r2SCAN predicts that Fe5Pt2Pd2Ni (No. 99) has a volume of the conventional unit cell of 133.1 Å³ and a number of formula units Z of 1.